| Crystal | Symmetry | Method | Remark | K/G | P-wave velocity V$_P$ [km/s] | Shear sound velocity [km/s] | Debye-averaged speed of sound [km/s] | θ$_D$ [K] | Glass limit of κ$_{lat}$ [W/m·K] |
|---|---|---|---|---|---|---|---|---|---|
| C$_{18}$H$_{42}$O$_2$OsP$_2$ | P-1 | r2SCAN+rVV10 | - | 1.89 | 3.46 | 1.93 | 2.15 | 319 | 1.0 |
| WMo | Cm | DFT-r2SCAN | metallic, and in good metals electrons carry most of the heat | 2.06 | 5.76 | 3.12 | 3.49 | 414 | 1.1 |